First-principles data

Task: estimate the BEEF-vdW result for Fe2Te3 [R-3].
Answer: cell volume (hexagonal axes) 652.3 Å³ and number of atoms in the cell 30